DFT results

Within r2SCAN, Al3InAsBi3 (Pmm2) is found to have a cell volume V (Z = 1) of 249.2 Å³.
Within EAM (force field), Co2 Cu5 Ni6 Pt1 (Cm, No. 8) is found to have a cell volume V of 320.2 Å³ and a number of atoms in the cell of 28.